When RbLuZnSe3 in Cmcm is calculated with r2SCAN+rVV10, the energy above hull is 0.0 meV/atom, the cohesive energy is 4.13 eV/atom and the density is 5.74 g/cm³.
When As1 Ba2 Li1 O1 in P2₁/m is calculated with r2SCAN+rVV10, the energy above hull is 26 meV/atom, the cohesive energy is 4.24 eV/atom and the density is 5.01 g/cm³.
When Br8 K3 Mn2 Tl1 in P3̄m1 is calculated with r2SCAN+U+rVV10, the energy above hull is 126 meV/atom, the density is 3.44 g/cm³ and the formation energy with spin-orbit coupling is -1.401 eV/atom.
We ran DFT (r2SCAN) on KRuIO6 in P312 and found that its energy above hull is 21 meV/atom, its cohesive energy is 3.76 eV/atom, its density is 4.31 g/cm³ and its formation energy with spin-orbit coupling is -0.925 eV/atom.
We ran DFT (r2SCAN) on Co1 Ge1 O1 Se1 in Pca2₁ and found that its energy above hull is 234 meV/atom, its cohesive energy is 4.12 eV/atom and its density is 5.03 g/cm³.
We ran DFT (r2SCAN) on KTl(BH4)2 in R-3m and found that its energy above hull is 3 meV/atom, its cohesive energy is 3.10 eV/atom, its density is 3.03 g/cm³ and its formation energy with spin-orbit coupling is -0.252 eV/atom.
When Be1 Br5 Pb1 Rb1 in C2/c is calculated with r2SCAN+rVV10, the energy above hull is 66 meV/atom, the cohesive energy is 3.19 eV/atom, the density is 4.29 g/cm³ and the formation energy with spin-orbit coupling is -1.253 eV/atom.
We ran r2SCAN+rVV10 on C4H8Br2CdN8 in P21/c and found that its energy above hull is 95 meV/atom, its cohesive energy is 4.27 eV/atom and its density is 2.66 g/cm³.